Within DFT-HSE06, cubic CdS (100)/chalcopyrite MgGeP2 (001) (remark: not checked against measurements) is found to have a barrier height for holes going from CdS to MgGeP2 of -0.54 eV and a barrier height for electrons going from MgGeP2 to CdS of -0.51 eV. Within DFT-r2SCAN, AgLa3Ni [No. 12] is found to have a L* value of 81, a CIE 1976 a* coordinate of 2, a b* value of 4 and a chroma (C*ab) of 5. MnTe3Th [No. 63] was studied in DFT-HSE06, where its theoretical electronic band gap equals 0.68 eV. CuScSnTe2Se [Cmcm] was studied in DFT-HSE06, where its theoretical smallest direct band-gap energy Eg,dir equals 1.48 eV, its theoretical Eg^SOC equals 1.10 eV and its theoretical minimum direct band gap with spin-orbit coupling equals 1.34 eV. Within r2SCAN with HSE06 band edges, a scandium vacancy in O6SbScTi [No. 163] (remark: further charges may be stable) is found to have a number of unpaired electrons in the +2 charge state of 1, a number of unpaired electrons in the +1 charge state of 2 and a number of unpaired electrons in the -3 charge state of 0.00. Within DFT-r2SCAN, Y2Pt3Si5 [Ibam] is found to have a volume of 17.0 Å³ per atom. beta-beryllia (-1% [100] uniaxial strain) was studied in r2SCAN-L, where its directionally averaged hole effective mass (harmonic mean) equals 1.280 m_e, its elastic strain energy equals 0.724 meV per atom and its uniaxial normal stress (compression negative) equals -2.800 GPa. Ti2Mn2Rh2GeSi [P-4m2] was studied in DFT-r2SCAN, where its average atomic basin volume of titanium from Bader analysis equals 8.8 Å^3, its average atomic basin volume of manganese from Bader analysis equals 12.0 Å^3, its average atomic basin volume of rhodium from Bader analysis equals 17.1 Å^3, its average atomic basin volume of germanium from Bader analysis equals 14.0 Å^3 and its average atomic basin volume of silicon from Bader analysis equals 12.7 Å^3. SnBr2 [Pnma] was studied in r2SCAN+rVV10, where its elastic constant C44 equals 10.8 GPa, its elastic constant C55 equals 13.3 GPa and its elastic constant C66 equals 6.7 GPa. Within DFT-r2SCAN, Nb3O12Ta2 [No. 60] is found to have an electron occupation of the 5d subshell per tantalum atom of 2.3, a mean energy of the filled tantalum 5d states measured from the Fermi level of -7.24 eV, an electron occupation of the 4d subshell per niobium atom of 2.6, a mean energy of the filled niobium 4d states measured from the Fermi level of -6.97 eV, an electron occupation of the 2p subshell per oxygen atom of 4.8 and a mean energy of the filled oxygen 2p states measured from the Fermi level of -6.05 eV. Al2As2GaSb [No. 119] was studied in DFT-PBEsol, where its c13 equals 47.41 GPa, its c33 equals 97.59 GPa, its c44 equals 44.58 GPa, its ν (Hill average) equals 0.265, its Vickers hardness (empirical model) equals 5.377 GPa and its longitudinal sound speed in the polycrystalline material equals 5.033 km/s. AuGa3Ge2Sr3 [No. 189] was studied in DFT-r2SCAN, where its average Bader charge of Sr equals 1.33 e, its average Bader charge of Au equals -1.22 e, its average Bader charge of Ga equals -0.06 e and its average Bader charge of Ge equals -1.29 e.